Simulation summary

Bi2PbCd [P4/mmm, No. 123] | r²SCAN+rVV10 | net magnetic moment: 0.00 μB/atom
Ba3Pb2Pa2O12 [P4/mmm] | r²SCAN | net magnetic moment: 0.00 μB/atom
FeIr4 [I4/mmm] | r²SCAN | volume: 13.8 Å³/atom
YLa3N [Pm-3m, No. 221] | GGA-PBEsol | lowest optical phonon at the zone centre (negative if imaginary): 77.98 cm⁻¹ | electron-phonon coupling constant λ: 0.718 | electrons' mean free path at 300 K: 2.972 nm
AlNi2Si [P4/mmm, No. 123] | phonons alone in PBEsol, at 300 K | mean free path of electrons at 300 K: 16.9 nm
chlorine nitrate (NO3Cl) [P21, No. 4] | r²SCAN+D4 | volume: 18.1 Å³/atom
WSeTe [R3m, No. 160] | PET-OMat-S+D3(BJ) (machine-learned potential) | volume: 22.2 Å³/atom
MoTaN2 (11-20) [P3m1, No. 156], 7.7 Å film | GGA-PBE (remark: doubtful: it includes the strain energy of another functional's geometry) | surface energy: 1.19 J/m2